First-principles data

## AlGaCo₂ in Fm3̄m
Meep, on r2SCAN results
contrast of the mask's dense lines: 98.6 %
mask's difference in best focus between two pitches: 7.2 nm